Computed values

* La2Ni4AgSi3 (P-4m2, tetragonal): r²SCAN interband ε2 (3 eV) 10, interband ε2 (5 eV) 8.5
* Li2RhIn (F-43m, cubic): r²SCAN interband ε2 (0.5 eV) 48, interband ε2 (0.75 eV) 37, interband ε2 (1 eV) 24, interband ε2 (1.25 eV) 16, interband ε2 (1.5 eV) 17, interband ε2 (2 eV) 11
* Mg2Pt2Zn3 (C2/m, monoclinic): r²SCAN interband ε2 (3 eV) 13, interband ε2 (5 eV) 6.6
* Pd5Au2Te (I4/mmm, tetragonal): r²SCAN interband ε2 (3 eV) 10, interband ε2 (5 eV) 5.3